Q: What does DFT-r2SCAN give for Ga4ZnN5 [I-4, no. 82]?
A: The volume of the unit cell is 229.4 Å³ and the number of atoms in the cell is 20.

Task: estimate the WC result for MoNbN2 [P-3m1, no. 164].
Answer: volume of the unit cell (4 atoms) 41.13 Å³ and volume per atom 10.28 Å³

Q: What does optB88-vdW give for Ga3Rh [P42/mnm, no. 136]?
A: The volume of the unit cell is 288.2 Å³ and the number of formula units Z is 4.

Task: estimate the HSE12 result for K2TeBr3Cl3 [Cm, no. 8].
Answer: volume of the unit cell (18 atoms) 604.3 Å³ and volume per atom 33.57 Å³

Task: estimate the DFT-PBEsol result for ZrHfCd2O6 [P4/mmm, no. 123].
Answer: volume of the unit cell 135.2 Å³, number of formula units Z 1 and volume per atom 13.52 Å³

Task: estimate the PET-OMat-S (machine-learned potential) result for Nb3VP4 [P3m1] (remark: doubtful: it relaxed to a cell whose proportions differ from the given one's by over 8%).
Answer: volume of the unit cell (Z = 1) 127.3 Å³

Q: What does DFT-r2SCAN give for Mo5C2 [C2/c, no. 15]?
A: The volume of the unit cell is 362.6 Å³ and the number of formula units Z is 4.

Task: estimate the DFT-HSE06 result for AgYS2 [P212121, no. 19].
Answer: volume of the unit cell 356.9 Å³ and number of formula units Z 4

Q: What does DFT-r2SCAN give for AmGeF7 [P21, no. 4]?
A: The volume of the unit cell (Z = 2) is 259.0 Å³.

Task: estimate the DFT-r2SCAN result for PdVTi [P4/nmm, no. 129].
Answer: volume of the unit cell (Z = 2) 89.88 Å³ and volume per atom 14.98 Å³

Q: What does DFT-PBEsol give for In3PtPd2Ta3 [P-62m, no. 189]?
A: The volume of the unit cell is 156.0 Å³ and the number of atoms in the cell is 9.

Q: What does PET-OMat-S (machine-learned potential) give for Al2Ga3InAs6 [P3m1, no. 156]?
A: The volume of the unit cell (12 atoms) is 295.8 Å³.